Computed values

According to r2SCAN, Y8RhAg2 in C2/m has a magnetic moment of 0.95 μB per formula unit.

At the rSCAN level, CoCu in R3̄m (remark: other calculations of this phase find no net moment) shows a magnetic moment of 1.80 μB per formula unit.

At the HSE06 level, Co₂FePb in Fm3̄m shows a magnetic moment of 6.35 μB per formula unit.

At the PBE+U level, Al₂BaCr₂O₇ in Cmcm (remark: another spin order may be lower) shows a magnetic moment of 6.0 μB per formula unit.

According to r2SCAN, Ca₂Ir₃Mg in P6₃/mmc has a magnetic moment of 0.49 μB per formula unit.

According to revTPSS, manganese phosphorus trisulfide (MnPS₃) in C2/m (remark: it relaxed far from the starting structure; in its own antiferromagnetic order) has a magnetic moment of 0.00 μB per formula unit.

According to r²SCAN+rVV10, Ag₃As₂KRb₂ in R3̄m has a magnetic moment of 0.00 μB per formula unit.

According to r²SCAN+U, F₂Mn₂O in Cc has a magnetic moment of 0.00 μB per formula unit.

At the r²SCAN+U level, MgMnO3 in R-3 shows a magnetic moment of 3.0 μB per formula unit.

At the r²SCAN+U+rVV10 level, Cl₄Cs₂I₂W in I4/mmm shows a magnetic moment of 0.00 μB per formula unit.

At the r²SCAN0 level, lithium trifluoroberyllate (LiBeF₃) in C2/c shows a magnetic moment of 0.00 μB per formula unit.

At the r2SCAN level, Co₂Ti in I4₁/amd (remark: doubtful; another spin order may be lower) shows a magnetic moment of 1.14 μB per formula unit.